Simulation summary

crystal; space group; functional; result
Ra4CaCl10; I4/m; r2SCAN+rVV10; conventional cell volume (30 atoms) 981.0 Å³
NaB15; Imma; revPBE+D3; "conventional cell volume 490.2 Å³; number of formula units Z 4; volume per atom 7.660 Å³"
Al4Si; I4/m; mBEEF; "conventional cell volume (10 atoms) 155.1 Å³; volume per atom 15.51 Å³"
Sc3As2S; Immm; hybrid DFT (HSE06); "conventional cell volume (12 atoms) 233.4 Å³; volume per atom 19.45 Å³"
Rb2MgCdF6; Fm-3m; WC; conventional cell volume (40 atoms) 608.9 Å³
MnFe3Si4; R3; DFT (r2SCAN); "conventional cell volume (hexagonal axes) 266.6 Å³; number of formula units Z 3; volume per atom 11.11 Å³"
Bi7SbTe12; R3m; PET-OMat-S+D3(BJ) (machine-learned potential); "conventional cell volume (hexagonal axes) 2016 Å³; number of atoms in the cell 60"
Au2AlGaO4; R-3m; MACE-MPA-0+D3(BJ) (machine-learned potential); "conventional cell volume (hexagonal axes) 281.7 Å³; number of atoms in the cell 24"